Calculated properties

When Zr7O11N2 [P1, No. 1] is calculated with DFT (r2SCAN) (remark: signs depend on the cell's orientation), the e11 coefficient is -0.99 C m⁻², the e12 coefficient is -0.67 C m⁻², the e13 coefficient is -0.53 C m⁻², the e14 coefficient is -0.14 C m⁻², the e15 coefficient is -0.35 C m⁻² and the e16 coefficient is -0.33 C m⁻².
We ran r2SCAN+rVV10 with HSE06 band edges on tetragonal GeO2(100) on a CdTe(110) substrate and found that its hole barrier from GeO2 into CdTe is -3.76 eV and its electron barrier from CdTe into GeO2 is -1.31 eV.
We ran DFT (r2SCAN) on BaRhIrGa2 [I-4m2, No. 119] and found that its occupation n_5p per Ba atom is 5.9, its DOS-weighted average of E − EF over occupied Ba 5p states is -13.33 eV, its occupation n_4d per Rh atom is 8.5, its DOS-weighted average of E − EF over occupied Rh 4d states is -2.31 eV, its occupation n_5d per Ir atom is 8.2 and its DOS-weighted average of E − EF over occupied Ir 5d states is -2.52 eV.
When scheelite-type HfGeO4 is calculated with hybrid DFT (HSE06), the formation energy is -2.68 eV atom⁻¹.
We ran DFT (r2SCAN) on ScTi3Fe8 [R3m] and found that its net spin moment is 1.12 Bohr magnetons per atom.
When Ba2GeSe4 [P21/m, No. 11] is calculated with r2SCAN+rVV10, the upper limit of the phonon spectrum is 303 cm^-1, the highest Γ-point LO phonon wavenumber is 303 cm^-1, the first moment of the normalized phonon density of states is 123 cm^-1, the Debye temperature from the first moment of the phonon density of states is 236 K, the largest gap in the vibrational density of states (VDOS) is 54 cm^-1 and the vibrational zero-point energy is 22.9 meV per atom.
We ran DFT (r2SCAN) on Mg6Pd3Sn [C2/c, No. 15] and found that its ρ is 5.17 g cm⁻³, its E_compound − E_competing phases is 14 meV per atom, its cohesive energy per atom is 3.09 eV atom⁻¹ and its density of states at the Fermi energy is 0.34 per eV per atom.
When MgGaF5 [C2221, No. 20] is calculated with DFT (r2SCAN) (remark: signs depend on the cell's orientation), the piezoelectric charge coefficient d14 is -3.4 pC/N, the piezoelectric charge coefficient d25 is 7.5 pC/N and the piezoelectric charge coefficient d36 is 3.0 pC/N.
When NbZn2Al [P4/mmm] is calculated with SevenNet-l3i5 (machine-learned potential), the volume per atom is 15.5 Å3/atom.
We ran DFT (r2SCAN) on ZrRu4Zn2Ge [P4/mmm] and found that its net spin moment is 0.14 Bohr magnetons per atom.
We ran hybrid DFT (HSE06) on magnesium replacing lithium (Mg_Li) in LiVO2(TeO3) [P212121, No. 19] and found that its charge-state transition level (+1/0) referenced to the VBM is 2.42 eV and its charge-state transition level (+1/0) under the CBM is 1.60 eV.
When Sn substituting for P (site 4 of 5) in In4Al2NP5 [Pm] (1 in 10) is calculated with r2SCAN+D3(BJ)-ATM (remark: doubtful: the moment doesn't fit the electron count, so bands are partly filled on this k-mesh), the net magnetic moment of the simulation cell (spin only) is 0.556 μ_B and the highest spin moment of any atom is 0.108 μ_B.
We ran DFT (r2SCAN) on Nd2Fe2Si2C [C2/m] and found that its stiffness matrix element C11 is 203 GPa, its stiffness matrix element C12 is 33.7 GPa, its stiffness matrix element C13 is 29.7 GPa, its stiffness matrix element C22 is 220 GPa, its stiffness matrix element C23 is 72.2 GPa and its stiffness matrix element C33 is 162 GPa.
When Ta4Nb5 [I4/mmm] is calculated with SG4, the formation energy is 0.00 eV atom⁻¹.
We ran DFT (r2SCAN) on Sr2CaWO6 [P21/c] (at 300 K) and found that its median mean free path Λ of thermal energy carriers is 28 nm, its median heat-carrier speed is 2.9 km s⁻¹ and its median lifetime of the phonons responsible for heat conduction is 8.0 ps.
We ran DFT (r2SCAN) on a crystalline AuTi electrode on a-Al2O3 (remark: a learned potential made the glass) and found that its Φm,vac (separated metal slab) is 3.838 eV and its unrelaxed W_sep is 2.903 J/m2.
We ran DFT (r2SCAN) on ScZr2Mn9 [C2, No. 5] and found that its worst-axis ρ0λ is 68.7 ×10⁻¹⁶ Ω m².
We ran hybrid DFT (HSE06) on ordered Ta0.5Nb1.5Mn [Fmm2, No. 42] and found that its alloy formation enthalpy from the I4/mcm parent compounds Nb2Mn and Ta2Mn is -2.668 meV per atom, its VRH Poisson's ratio is 0.334, its polycrystalline longitudinal sound velocity is 4.684 km s⁻¹, its S-wave velocity of the polycrystalline material is 2.337 km s⁻¹ and its elastic Debye temperature θD is 303.6 K.
When Zr2ZnIn [I4/mmm, No. 139] is calculated with r2SCAN+SOC, the DOS near EF (about ±0.2 eV) is 0.714 states/eV per atom and the average band velocity magnitude at EF is 4.159 10⁵ m/s.
We ran r2SCAN+U on K3Fe2O4 [Fdd2, No. 43] and found that its formation energy is -1.63 eV atom⁻¹.
We ran DFT (r2SCAN) on Ce2CdO2Se2 [P42/nmc, No. 137] (at a temperature of 600 K) and found that its median group speed of heat-carrying modes in the direction of best heat conduction is 1.7 km s⁻¹ and its median phonon scattering time for heat-carrying modes in the direction of best heat conduction is 3.8 ps.
We ran hybrid DFT (HSE06) on the (101) surface of SrGa2As2 [P2/m] (ending in Sr over Ga, from the bulk band edges) and found that its surface ionization potential (IP) is 3.02 eV.
We ran DFT (r2SCAN) on SnNbO4 [Cm] (remark: has imaginary modes) and found that its wavenumber of the most imaginary phonon mode is -40 cm^-1, its upper limit of the phonon spectrum is 890 cm^-1 and its highest Γ-point LO phonon wavenumber is 863 cm^-1.
We ran hybrid DFT (HSE06) on K3TbGe3O8(OH)2 [Pnma] (remark: 4f levels left out) and found that its calculated Eg (direct) is 5.61 eV.
When ordered ZrS1.5Te0.5 [P3m1, No. 156] ((0001) plane strained biaxially by +0.5%) is calculated with r2SCAN+rVV10, the DOS near EF (about ±0.2 eV) is 0.205 states/eV per atom, the elastic strain energy is 0.451 meV per atom and the half-trace of the in-plane stress tensor (compression negative) is 0.674 GPa.
We ran DFT (r2SCAN) on fluorine replacing oxygen (F_O) in a-W25O75 (mean of the individual site values) (remark: the same calculation in HSE06 failed its lab check; a learned potential made the glass) and found that its charge-state transition level (+1/0) referenced to the VBM is 2.56 eV, its charge-state transition level (0/-1) referenced to the VBM is 2.71 eV and its charge-state transition level (+1/-1) referenced to the VBM is 2.64 eV.
When LuAlO3 [Pnma] is calculated with DFT (r2SCAN), the calculated band gap Eg is 6.74 eV.
We ran DFT (r2SCAN) on Ga5Al2N7 [Imm2, No. 44] (Imm2 ordering, 48% unlike pairs) and found that its energy difference ΔE with respect to the Imm2 arrangement having 29% dissimilar-atom pairs is -2.333 meV per atom.
We ran DFT (PBEsol) on YPdSb2 [P4/nmm] and found that its elastic Debye temperature θD is 232.9 K.
When Y2FeIn [P4/mmm] is calculated with DFT (r2SCAN), the optical absorption per unit volume of a small spherical particle in water between 400 and 700 nm is 12 μm²/μm³ and the optical absorption per unit volume of a small spherical particle in water between 700 and 1350 nm is 7.7 μm²/μm³.
We ran DFT (PBEsol) on Ta5Mn [Cmmm, No. 65] ((001) plane strained biaxially by -3%) and found that its DOS near EF (about ±0.2 eV) is 0.972 states/eV per atom, its elastic strain energy is 30.01 meV per atom and its half-trace of the in-plane stress tensor (compression negative) is -10.20 GPa.
We ran r2SCAN+U and HSE06 on CrSbO5 [C2/c, No. 15] and found that its static εr is 12.3.